compound; space group; theory; average Bader volume per Gd atom [Å³]; average Bader volume per Mg atom [Å³]; average Bader volume per Au atom [Å³]; average Bader volume per Tl atom [Å³]
Gd3Mg3AuTl2; P-62m; r²SCAN; 21.0; 8.6; 47.8; 43.7